First-principles data

Pb2Ba [P-3m1, no. 164]
functional: HSE06 with spin-orbit coupling
band gap by HSE06 with spin-orbit coupling: 0.00 eV
inversion energy by HSE06 (negative if inverted): -2.86 eV
topological band gap by HSE06: 0.00 eV

PdCsH3 [P63/mmc, no. 194]
functional: HSE06 with spin-orbit coupling
band gap by HSE06 with spin-orbit coupling: 0.00 eV
topological band gap by HSE06: 0.00 eV

BiSe [I4/mmm, no. 139]
functional: HSE06 with spin-orbit coupling
band gap by HSE06 with spin-orbit coupling: 0.00 eV
inversion energy by HSE06 (negative if inverted): -0.30 eV

Sc2Li2Sb2O [I4/mmm, no. 139]
functional: HSE06 with spin-orbit coupling
band gap by HSE06 with spin-orbit coupling: 0.00 eV
inversion energy by HSE06 (negative if inverted): -0.25 eV
topological band gap by HSE06: 0.00 eV